Simulation summary

At the EAM (force field) level, CoNi₂Pd [No. 187] shows a volume of the conventional unit cell of 48.60 Å³, a number of formula units Z of 1 and a volume per atom of 12.15 Å³.
According to PET-MAD-S 1.6 (machine-learned potential), GaInO₃ [No. 161] has a volume of the conventional unit cell (hexagonal axes, 30 atoms) of 329.6 Å³.
According to r2SCAN meta-GGA, Au₅Cu₆Pd [No. 123] has a volume of the conventional unit cell (12 atoms) of 171.6 Å³.
At the r²SCAN+rVV10 level, MoNi₆Si₆ [No. 191] shows a volume of the conventional unit cell (13 atoms) of 149.5 Å³.